DFT results

Task: estimate the r2SCAN+rVV10 result for hexagonal BaAgAs [P6₃/mmc].
Answer: (s11 + s12) at T = 0 K 7.57 1/TPa, elastic compliance S13 at 0 K -2.97 1/TPa and elastic compliance S33 at 0 K 16.4 1/TPa

Q: What does r2SCAN give for ferroelectric orthorhombic ZrO₂?
A: The elastic compliance S11 at 0 K is 3.50 1/TPa, the elastic compliance S22 at 0 K is 3.20 1/TPa, the elastic compliance S33 at 0 K is 3.04 1/TPa, the elastic compliance S12 at 0 K is -0.98 1/TPa, the elastic compliance S13 at 0 K is -0.57 1/TPa and the elastic compliance S23 at 0 K is -0.80 1/TPa.

Task: estimate the r2SCAN+U result for tetragonal MgV₂O₄ [I4₁/a].
Answer: (s11 + s12) at T = 0 K 4.70 1/TPa, elastic compliance S13 at 0 K -2.72 1/TPa and elastic compliance S33 at 0 K 7.29 1/TPa

Q: What does r2SCAN give for ZrCuGe2 [P4/nmm]?
A: The (s11 + s12) at T = 0 K is 4.67 1/TPa, the elastic compliance S13 at 0 K is -2.22 1/TPa and the elastic compliance S33 at 0 K is 7.64 1/TPa.